derived from displacements and Berry phases for the dielectric response (r²SCAN+U) run on CaCoTi₂O₆ (space group R3) finished: mean polar phonon frequency = 248 cm^-1